compound; symmetry; case; functional; remark; result
SnTlYI6; P312; -; evGW0@r2SCAN; -; calculated band gap 4.30 eV
hafnium trisulfide; P21/m; +1.5% [010] uniaxial strain; HSE06+D3; -; lowest optical phonon at the zone centre (negative if imaginary) 70.25 cm⁻¹
Na2Zr4As3O24P3; R32; -; r²SCAN; -; "energy above hull 5 meV/atom; cohesive energy 5.71 eV/atom; density 3.43 g/cm³"
AlAg6Y2; P-3m1; -; r²SCAN; -; "mean Bader basin volume (Y) 16.7 Å³; mean Bader basin volume (Ag) 22.6 Å³; mean Bader basin volume (Al) 12.6 Å³"
GaInMgY; Pmmm; -; r²SCAN; -; "nearest neighbours (Mg–In) 3.11 Å; nearest neighbours (Y–Ga) 3.11 Å"
ThCr2Si2-type Co2PrP2 (001); -; half a plane of Pr termination above P; r²SCAN; -; outer atoms move out from slab middle (Pr) -0.35 Å
a-Si0.6P0.4O2.2/GaN interface; -; -; dielectric-dependent PBE0; a learned potential made the glass; calculated insulator gap 9.764 eV
Sn2HfF8; C2/m; hole carriers; r2SCAN + spin-orbit coupling; -; "Seebeck coefficient at 600 K (doping 1e+18 per cm³) 700 μV/K; Seebeck coefficient at 600 K (doping 1e+19 per cm³) 502 μV/K; Seebeck coefficient at 600 K (doping 1e+20 per cm³) 308 μV/K; Seebeck coefficient at 600 K (doping 1e+21 per cm³) 143 μV/K"
RbH2I; Pmmn; -; rev-vdW-DF2; without LO-TO splitting; highest zone-center phonon 4268 cm-1
Am4NpO10; I4/mmm; -; r²SCAN; -; permittivity at 633 nm (ε2) 1.4
LuNb6Cl18; R-3; (01-12) surface, ending in 2 Cl over Cl, from the bulk band edges; r2SCAN+rVV10; -; surface ionization energy 5.29 eV
ErTb2N3; P-3m1; -; r²SCAN; -; electron effective mass 0.18 m_e
La2O2(O2); Amm2; -; r²SCAN; -; "shear modulus 47.8 GPa; Young's modulus 124 GPa; Poisson ratio 0.30; density 6.11 g/cm³; hydrostatic bulk modulus 102 GPa; universal anisotropy index 0.40"
BaWO4(101)/W(110) interface; -; -; r2SCAN+rVV10; this method failed a lab check: a work of adhesion's change between two substrates; "work of separation 0.71 J/m²; work of adhesion (at most twice the metal's surface energy) 0.71 J/m²; contact angle 145 degrees"
La2Co15Cu2; R-3m; -; r²SCAN; -; magnetic moment 1.33 μB/atom
Al2Ru3W; P4/mmm; biaxial ε∥ = +1%, (100) plane; GGA-PBEsol; -; lowest optical phonon at the zone centre (negative if imaginary) 106.9 cm⁻¹
Cs3EuSb2O6; P-3m1; -; r²SCAN; -; "energy above hull 0.0 meV/atom; cohesive energy 4.18 eV/atom; density 5.40 g/cm³; formation energy with spin-orbit coupling -1.989 eV/atom"
ordered Ba0.8Sr0.2O; I4/m; hole carriers; r2SCAN + spin-orbit coupling; -; "Seebeck coefficient at 600 K (doping 1e+18 per cm³) 738 μV/K; Seebeck coefficient at 600 K (doping 1e+19 per cm³) 540 μV/K; Seebeck coefficient at 600 K (doping 1e+20 per cm³) 346 μV/K; Seebeck coefficient at 600 K (doping 1e+21 per cm³) 172 μV/K"
MgAl2O4(100) [Fd-3m] deposited on BaO(100) [Fm-3m]; -; -; r2SCAN+rVV10; -; shortest distance across 1.79 Å
Mo4LaNa5O16; I41/a; -; r²SCAN; -; "energy above hull 6 meV/atom; cohesive energy 5.39 eV/atom; density 3.85 g/cm³"
Nb3Se4/Si(110) Schottky junction; -; -; r2SCAN with HSE06 band edges; this method failed its lab check; "electron barrier 0.07 eV; hole barrier 1.05 eV"
ZrZn2K2S5; Cmcm; -; r²SCAN; -; "shear modulus 20 GPa; Young's modulus 50 GPa"
TiMnCa2O6; P21/c; T = 600 K; r2SCAN+U; -; "lattice thermal conductivity 3.9 W/(m K); isotopically pure lattice thermal conductivity 3.9 W/(m K); lattice thermal conductivity in 100 nm grains 3.4 W/(m K); lattice thermal diffusivity 1.1 mm²/s; isochoric heat capacity 3.59 MJ/(m³ K); heat capacity weighted anharmonic linewidth percent of frequency 4.7"
NbRhPt4; C2/m; -; r²SCAN; -; resistivity times mean free path along worst axis 11.5 ×10⁻¹⁶ Ω m²